With r²SCAN+U, we obtain for F<sub>6</sub>Tl<sub>2</sub>V (No. 12) a computed least direct gap of 1.39 eV. Calculations on AlGa<sub>6</sub>InN<sub>8</sub> (No. 8) (+3% uniaxial strain along [100]) with HSE06@PBE yield a computed band gap of 2.50 eV. Calculations on Al<sub>2</sub>CdY (No. 123) with r²SCAN yield a computed band gap of 0.00 eV. With r²SCAN+U, we obtain for sodium cobalt silicate (No. 82) a density of 3.30 g/cm³.